With r²SCAN, intrinsic part, bands filled at 300 K, we obtain for tetragonal BeIr3Ru2 in P4/mmm, no. 123 a SHC for spin along the spin-current direction (r2SCAN) of 67 ħ/e S/cm and an intrinsic spin Hall conductivity calculated with r²SCAN of 543 ħ/e S/cm.